SnP4O12 in Pbcn | DFT-r2SCAN | conventional cell volume: 956.1 Å³ | number of formula units Z: 4